Calculated properties

r2SCAN run on Sn₂CuAu₂Ni(100) surface (Immm, no. 71), 7.9 Å film finished: work function = 4.63 eV
r2SCAN run on Y₅S₇(001) surface (C2/m, no. 12), top layer S, then Y finished: work function = 3.52 eV
r2SCAN run on InFe₃Ge₂(202̄1) surface (P6/mmm, no. 191) finished: work function = 4.31 eV
r2SCAN+rVV10 run on LaSb (P4/mmm), (102) surface finished: work function = 3.30 eV
r2SCAN run on Zn₂Pd₃Nb(001) surface (P4/mmm, no. 123), top layer a half layer of Pd, then Zn, Pd and Nb finished: work function = 4.14 eV
r2SCAN run on Y3Ni4B4C3 (I4/mmm), (101) surface, ending in Ni over B, C and Y finished: work function = 4.11 eV
r2SCAN run on V₄Mg₂O₉(110) surface (C2/c, no. 15), top layer a half layer of Mg₂O₃, then V₂O₃ finished: work function = 3.63 eV
r2SCAN run on Ag₂SmSi₂(001) surface (I4/mmm, no. 139), top layer Si, then Sm finished: work function = 4.85 eV
r2SCAN run on Ga₄Pd₆La(101̄0) surface (P6̄m2, no. 187), top layer La, then Pd finished: work function = 2.84 eV
r2SCAN run on Ca2Hg (Pnma), (112) surface finished: work function = 3.03 eV
r2SCAN run on rhombohedral Co₁₇Y₂(101̄1) surface, top layer a half layer of Co, then YCo₂ finished: work function = 3.84 eV
r2SCAN run on Pd₄BaSb₄(021) surface (Cmcm, no. 63) finished: work function = 4.34 eV